Simulation summary

When LaPb6O7Br (#63) is calculated with r²SCAN+rVV10, the vib. entropy (50 K) is 98 J/(mol K), the vib. entropy (100 K) is 216 J/(mol K), the vib. entropy (200 K) is 393 J/(mol K), the vib. entropy (298 K) is 519 J/(mol K), the vib. entropy (600 K) is 764 J/(mol K) and the vib. entropy (1000 K) is 951 J/(mol K).

When Ge(BF4)2 (C2) is calculated with r²SCAN+rVV10, the vib. entropy (50 K) is 30 J/(mol K), the vib. entropy (100 K) is 82 J/(mol K), the vib. entropy (200 K) is 172 J/(mol K), the vib. entropy (298 K) is 241 J/(mol K), the vib. entropy (600 K) is 394 J/(mol K) and the vib. entropy (1000 K) is 524 J/(mol K).

We ran DFT (r2SCAN) on GaPtLa (#62) and found that its vib. entropy (50 K) is 22.2 J/(mol K), its vib. entropy (100 K) is 57.3 J/(mol K), its vib. entropy (200 K) is 103.5 J/(mol K), its vib. entropy (298 K) is 132.3 J/(mol K), its vib. entropy (600 K) is 183.9 J/(mol K) and its vib. entropy (1000 K) is 222.0 J/(mol K).

When Ag2CaGe2 (#139) is calculated with DFT (r2SCAN), the vib. entropy (50 K) is 29.0 J/(mol K), the vib. entropy (100 K) is 80.5 J/(mol K), the vib. entropy (200 K) is 154.0 J/(mol K), the vib. entropy (298 K) is 201.0 J/(mol K), the vib. entropy (600 K) is 287.0 J/(mol K) and the vib. entropy (1000 K) is 350.0 J/(mol K).

We ran DFT (r2SCAN) on Pb3Zr5Si (#193) and found that its vib. entropy (50 K) is 40.5 J/(mol K), its vib. entropy (100 K) is 123.3 J/(mol K), its vib. entropy (200 K) is 248.4 J/(mol K), its vib. entropy (298 K) is 331.2 J/(mol K), its vib. entropy (600 K) is 483.3 J/(mol K) and its vib. entropy (1000 K) is 596.7 J/(mol K).

We ran DFT (r2SCAN) on Mo4ErNa5O16 (#88) and found that its vib. entropy (50 K) is 47 J/(mol K), its vib. entropy (100 K) is 164 J/(mol K), its vib. entropy (200 K) is 398 J/(mol K), its vib. entropy (298 K) is 580 J/(mol K), its vib. entropy (600 K) is 967 J/(mol K) and its vib. entropy (1000 K) is 1279 J/(mol K).

When CuSr2O2Cl (#166) is calculated with DFT (r2SCAN), the vib. entropy (50 K) is 21.6 J/(mol K), the vib. entropy (100 K) is 64.8 J/(mol K), the vib. entropy (200 K) is 133.8 J/(mol K), the vib. entropy (298 K) is 183.6 J/(mol K), the vib. entropy (600 K) is 280.8 J/(mol K) and the vib. entropy (1000 K) is 355.2 J/(mol K).

When NiCu2SiS4 (#42) is calculated with DFT (r2SCAN), the vib. entropy (50 K) is 20.8 J/(mol K), the vib. entropy (100 K) is 66.4 J/(mol K), the vib. entropy (200 K) is 152.8 J/(mol K), the vib. entropy (298 K) is 218.4 J/(mol K), the vib. entropy (600 K) is 348.0 J/(mol K) and the vib. entropy (1000 K) is 448.0 J/(mol K).

When Ca3B2N4 (Pnnm) is calculated with DFT (r2SCAN), the vib. entropy (50 K) is 9.0 J/(mol K), the vib. entropy (100 K) is 41.4 J/(mol K), the vib. entropy (200 K) is 113.4 J/(mol K), the vib. entropy (298 K) is 172.8 J/(mol K), the vib. entropy (600 K) is 298.8 J/(mol K) and the vib. entropy (1000 K) is 402.3 J/(mol K).

When LaNiSi (I41md) is calculated with DFT (r2SCAN), the vib. entropy (50 K) is 12.0 J/(mol K), the vib. entropy (100 K) is 37.2 J/(mol K), the vib. entropy (200 K) is 77.4 J/(mol K), the vib. entropy (298 K) is 104.7 J/(mol K), the vib. entropy (600 K) is 155.1 J/(mol K) and the vib. entropy (1000 K) is 192.9 J/(mol K).

We ran r²SCAN+U on Cr2MgO6 (#38) and found that its vib. entropy (50 K) is 15.3 J/(mol K), its vib. entropy (100 K) is 43.2 J/(mol K), its vib. entropy (200 K) is 104.4 J/(mol K), its vib. entropy (298 K) is 159.3 J/(mol K), its vib. entropy (600 K) is 285.3 J/(mol K) and its vib. entropy (1000 K) is 392.4 J/(mol K).

When NiZrGe (#62) is calculated with DFT (r2SCAN), the vib. entropy (50 K) is 5.7 J/(mol K), the vib. entropy (100 K) is 25.5 J/(mol K), the vib. entropy (200 K) is 63.9 J/(mol K), the vib. entropy (298 K) is 90.6 J/(mol K), the vib. entropy (600 K) is 141.0 J/(mol K) and the vib. entropy (1000 K) is 178.8 J/(mol K).

When chalcopyrite BeGeN2 is calculated with DFT (r2SCAN), the vib. entropy (50 K) is 0.8 J/(mol K), the vib. entropy (100 K) is 5.6 J/(mol K), the vib. entropy (200 K) is 22.0 J/(mol K), the vib. entropy (298 K) is 40.8 J/(mol K), the vib. entropy (600 K) is 92.0 J/(mol K) and the vib. entropy (1000 K) is 138.0 J/(mol K).

We ran r²SCAN+U on MnAs2O4 (#135) and found that its vib. entropy (50 K) is 14.7 J/(mol K), its vib. entropy (100 K) is 47.6 J/(mol K), its vib. entropy (200 K) is 109.2 J/(mol K), its vib. entropy (298 K) is 159.6 J/(mol K), its vib. entropy (600 K) is 266.7 J/(mol K) and its vib. entropy (1000 K) is 352.1 J/(mol K).

We ran DFT (r2SCAN) on M-TaTbO4 and found that its vib. entropy (50 K) is 8.4 J/(mol K), its vib. entropy (100 K) is 31.8 J/(mol K), its vib. entropy (200 K) is 80.4 J/(mol K), its vib. entropy (298 K) is 121.8 J/(mol K), its vib. entropy (600 K) is 210.6 J/(mol K) and its vib. entropy (1000 K) is 283.2 J/(mol K).

When half-Heusler AlLiGe is calculated with DFT (r2SCAN), the vib. entropy (50 K) is 3.6 J/(mol K), the vib. entropy (100 K) is 16.8 J/(mol K), the vib. entropy (200 K) is 47.1 J/(mol K), the vib. entropy (298 K) is 71.7 J/(mol K), the vib. entropy (600 K) is 120.3 J/(mol K) and the vib. entropy (1000 K) is 157.5 J/(mol K).

We ran DFT (r2SCAN) on GaNiNb (#216) and found that its vib. entropy (50 K) is 3.9 J/(mol K), its vib. entropy (100 K) is 20.4 J/(mol K), its vib. entropy (200 K) is 56.1 J/(mol K), its vib. entropy (298 K) is 82.2 J/(mol K), its vib. entropy (600 K) is 132.3 J/(mol K) and its vib. entropy (1000 K) is 169.8 J/(mol K).

When CuBiO3 (#62) is calculated with DFT (r2SCAN), the vib. entropy (50 K) is 12.0 J/(mol K), the vib. entropy (100 K) is 35.5 J/(mol K), the vib. entropy (200 K) is 78.5 J/(mol K), the vib. entropy (298 K) is 114.0 J/(mol K), the vib. entropy (600 K) is 189.5 J/(mol K) and the vib. entropy (1000 K) is 250.0 J/(mol K).

We ran r²SCAN+U on V2CaO4 (#70) and found that its vib. entropy (50 K) is 4.9 J/(mol K), its vib. entropy (100 K) is 21.7 J/(mol K), its vib. entropy (200 K) is 70.7 J/(mol K), its vib. entropy (298 K) is 118.3 J/(mol K), its vib. entropy (600 K) is 223.3 J/(mol K) and its vib. entropy (1000 K) is 308.0 J/(mol K).

When Cs2Li14Pb3O14 (Immm) is calculated with DFT (r2SCAN), the vib. entropy (50 K) is 46 J/(mol K), the vib. entropy (100 K) is 148 J/(mol K), the vib. entropy (200 K) is 393 J/(mol K), the vib. entropy (298 K) is 620 J/(mol K), the vib. entropy (600 K) is 1115 J/(mol K) and the vib. entropy (1000 K) is 1518 J/(mol K).

When BaCoSe2O6 (#62) is calculated with r²SCAN+U, the vib. entropy (50 K) is 26 J/(mol K), the vib. entropy (100 K) is 78 J/(mol K), the vib. entropy (200 K) is 170 J/(mol K), the vib. entropy (298 K) is 242 J/(mol K), the vib. entropy (600 K) is 393 J/(mol K) and the vib. entropy (1000 K) is 515 J/(mol K).

When LaSeO4F (#12) is calculated with DFT (r2SCAN), the vib. entropy (50 K) is 20.3 J/(mol K), the vib. entropy (100 K) is 57.4 J/(mol K), the vib. entropy (200 K) is 121.8 J/(mol K), the vib. entropy (298 K) is 171.5 J/(mol K), the vib. entropy (600 K) is 275.1 J/(mol K) and the vib. entropy (1000 K) is 359.8 J/(mol K).

When CrAsSe (#198) is calculated with DFT (r2SCAN), the vib. entropy (50 K) is 6.0 J/(mol K), the vib. entropy (100 K) is 25.8 J/(mol K), the vib. entropy (200 K) is 63.3 J/(mol K), the vib. entropy (298 K) is 90.0 J/(mol K), the vib. entropy (600 K) is 140.1 J/(mol K) and the vib. entropy (1000 K) is 177.9 J/(mol K).

When Cr2CaSrO8 (#119) is calculated with DFT (r2SCAN), the vib. entropy (50 K) is 22 J/(mol K), the vib. entropy (100 K) is 76 J/(mol K), the vib. entropy (200 K) is 178 J/(mol K), the vib. entropy (298 K) is 258 J/(mol K), the vib. entropy (600 K) is 431 J/(mol K) and the vib. entropy (1000 K) is 574 J/(mol K).